crystal  symmetry  method  bulk modulus [GPa]
CaNi3AlB  P6/mmm  DFT (r2SCAN)  136
CaScAs  I4/mmm  DFT (r2SCAN)  60